Calculated properties

* Sc4Co2RuGa in R-3m: r²SCAN scandium 3d density of states at the Fermi energy per eV per scandium atom 0.34, cobalt 3d density of states at the Fermi energy per eV per cobalt atom 0.22, ruthenium 4d density of states at the Fermi energy per eV per ruthenium atom 0.17, gallium 4s density of states at the Fermi energy per eV per gallium atom 0.017, gallium 4p density of states at the Fermi energy per eV per gallium atom 0.27
* PdSnP in P21/c: r²SCAN palladium 4d density of states at the Fermi energy per eV per palladium atom 0.089, tin 5s density of states at the Fermi energy per eV per tin atom 0.021, tin 5p density of states at the Fermi energy per eV per tin atom 0.099, phosphorus 3p density of states at the Fermi energy per eV per phosphorus atom 0.18
* La6Sb3AsSe2 in C2/m: r2SCAN+rVV10 lanthanum 5d density of states at the Fermi energy per eV per lanthanum atom 0.52, lanthanum 4f density of states at the Fermi energy per eV per lanthanum atom 0.084, antimony 5s density of states at the Fermi energy per eV per antimony atom 0.001, antimony 5p density of states at the Fermi energy per eV per antimony atom 0.087, arsenic 4s density of states at the Fermi energy per eV per arsenic atom 0.002, arsenic 4p density of states at the Fermi energy per eV per arsenic atom 0.068
* Pd5Zn4In in P4/mmm: r²SCAN palladium 4d density of states at the Fermi energy per eV per palladium atom 0.23, zinc 3d density of states at the Fermi energy per eV per zinc atom 0.007, indium 5s density of states at the Fermi energy per eV per indium atom 0.081, indium 5p density of states at the Fermi energy per eV per indium atom 0.37